First-principles data

Mo2TaB6 in R-3m, no. 166 / GGA-PBEsol (remark: doubtful: the cell and its end members may not have kept one structure) / mixing energy relative to TaB2 and MoB2 in the P6/mmm structure: -12.67 meV per atom